With HSE06 hybrid DFT, we obtain for La substituting for Hf paired with Mg substituting for Hf in monoclinic hafnia an E$_{b}$ (isolated defects minus complex) for E$_{F}$ = E$_{v}$ + E$_{g}$/2 of -0.14 eV and an E$_{b}$ (isolated defects minus complex) for n-type limit, E$_{F}$ = E$_{c}$ of -0.14 eV.
With r2SCAN meta-GGA, we obtain for the Ga$_{2}$Co$_{2}$Ge(01-11) surface (P-3m1) (top layer Ga, then Co) an azimuthally averaged tensile surface stress of 1.8 N/m.
Calculations on sodium perrhenate (NaReO$_{4}$) (I4$_{1}$/a) (absolute temperature 300 K) with r2SCAN meta-GGA yield a κ$_{lat}$ of 0.90 W m-1 K-1, a κ$_{lat}$ (grain size 100 nm) of 0.84 W m-1 K-1, a phonon thermal diffusivity D$_{ph}$ of 0.40 mm²/s and a C$_{V}$/V of 2.27 MJ/(m³ K).
Calculations on Cu$_{8}$Rb$_{3}$S$_{6}$ (C2/m) with r2SCAN meta-GGA yield a plasma energy ħω_p of 1.45 eV, a square root of the mean-square Fermi velocity of 2.09 ×10⁵ m/s, a ρ$_{0λ}$ product of 51.6 ×10⁻¹⁶ Ω m², a minimum plasma frequency of 0.45 eV, a largest principal plasma frequency of 2.08 eV and a product of resistivity and electron mean free path along the most favourable axis of 26.5 ×10⁻¹⁶ Ω m².
With r2SCAN+U, we obtain for Ni$_{4}$ZnO$_{5}$ (Immm) a net magnetization of 0.00 μB per atom.
With r2SCAN+rVV10, we obtain for a cubic PbTe (100)/orthorhombic Si$_{2}$CN$_{4}$ (100) junction a W$_{sep}$ of 0.651 J/m^2, a shortest nearest-neighbor distance across the interface of 2.38 Å and an interface dipole of -0.508 eV.
With r2SCAN meta-GGA, we obtain for Li2IrSi3 (P63/mmc) an Ir 5d orbital occupancy per atom of 8.2, a DOS-weighted average of E − E$_{F}$ over occupied Ir 5d states of -3.22 eV, a Si 3p orbital occupancy per atom of 3.0 and a DOS-weighted average of E − E$_{F}$ over occupied Si 3p states of -4.07 eV.
With DFT (PBEsol), we obtain for RhLiSe$_{2}$ (R-3m) a hole effective mass (harmonic mean over directions) of 1.794 m0.
With r2SCAN meta-GGA, we obtain for PdBa$_{4}$O$_{6}$ (R-3c) (absolute temperature 600 K) a frequency ω at which the normalized cumulative κ$_{L}$ of 100 nm grains reaches 50% of 59 1/cm and a frequency ω at which the normalized cumulative κ$_{L}$ of 100 nm grains reaches 90% of 209 1/cm.
Calculations on a hexagonal AlN (10-10)/rock-salt TbN (100) junction with r2SCAN+rVV10 yield a W$_{sep}$ of 1.65 J/m^2, a shortest nearest-neighbor distance across the interface of 1.97 Å and an interface dipole of 1.53 eV.
Calculations on Bi$_{3}$SCl$_{7}$ (P3m1) with r2SCAN+rVV10 yield a nearest-neighbour Bi–S distance of 2.69 Å and a nearest-neighbour Bi–Cl distance of 2.73 Å.
Calculations on Na$_{2}$PdO$_{6}$H$_{6}$ (P-3) with r2SCAN+rVV10 yield an energy above the ground-state hull of 0.0 meV/atom, an E$_{coh}$ per atom of 3.71 eV atom⁻¹ and a theoretical density of 3.26 g/cm3. In experiments on Na2PdO6H6 (P-31m), the density is 3.07 g/cm³ (single crystal, X-ray density).